Calculated properties

At the HSE06 with spin–orbit coupling level, the GaSb/In0.875Ga0.125As0.9375Sb0.0625 heterojunction, (001) orientation, at the in-plane lattice constant of GaSb shows a conduction band offset ΔEc (positive if lower in the first layer) of -0.882 eV, a valence band offset ΔEv (positive if lower in the second layer) of 0.467 eV, a calculated band gap Eg of the first layer of 0.589 eV and a calculated band gap Eg of the second layer of 0.175 eV.
According to r²SCAN+rVV10, Bi2LaLi (P4/nmm, #129) has a bulk elastic modulus of 45 GPa.
According to r2SCAN, Ag15In4Al (P4/mmm) has a real part of the dielectric function at 633 nm of -20 and an absorptive part ε2 of the complex permittivity for 633 nm light of 8.1.
At the r2SCAN level, InZn2ZrHf (Amm2, #38) shows an electronic density of states N(EF) with SO coupling of 0.41 per eV per atom.
According to HSE06, orthorhombic silicon(IV) sulfide has a calculated electronic band gap of 3.84 eV.
At the r2SCAN level, IrV3Ta2 (P6_3/mmc, #194) shows a C11 of 367 GPa, a C12 of 174 GPa, a C13 of 174 GPa, a C33 of 431 GPa and a C44 of 104 GPa.
According to r2SCAN, Y2Ni2Si (C2/m) has a mean atomic volume of 17.8 Å3/atom.
At the r2SCAN level, Co8Nb3Hf (R3m, #160) shows a Hf 5d partial density of states at the Fermi level per eV per Hf atom of 0.56, a Nb 4d partial density of states at the Fermi level per eV per Nb atom of 0.89 and a Co 3d partial density of states at the Fermi level per eV per Co atom of 0.55.